crystal & space group & system & functional & formation energy before relaxation [eV] \\
\hline
cubic Ti3Pt & Pm-3n, #223 & neutral vacancy on the Pt sublattice (V_{Pt}), Pt-rich & r²SCAN & 5.85 \\
monoclinic ScNb2O6 & P21/c, #14 & neutral vacancy on the Nb sublattice (V_{Nb}), Nb-rich & r²SCAN & 8.07 \\